DFT results

Crystal; Space group; Theory; Result
Sb2POCl; P4/nmm; LDA; "unit-cell volume 199.4 Å³; number of formula units Z 2; volume per atom 19.94 Å³"
Fe8SnSe18; C2/c; PBEsol; "unit-cell volume 1822 Å³; number of formula units Z 4"